Formula & Space group & Functional & Result \\
\hline
Sc$_4$Mo$_2$Si$_3$C$_3$ & C2/c, monoclinic & r2SCAN meta-GGA & unit cell volume 701.8 Å³; number of formula units Z 4; volume per atom 14.62 Å³ \\
zinc metasilicate (ZnSiO$_3$) & R3m, rhombohedral & PBE+D3(BJ) & cell volume V (hexagonal axes) 158.5 Å³; number of formula units Z 3 \\
CsTa2WTeSe3S2 & Cm & r2SCAN meta-GGA & unit-cell volume 564.8 Å³; number of atoms in the cell 20 \\
ordered In$_{0.75}$Ga$_{0.25}$Sb$_{0.5}$As$_{0.5}$ & Amm2, orthorhombic & HISS+SOC & cell volume V (16 atoms) 497.2 Å³; volume per atom 31.08 Å³ \\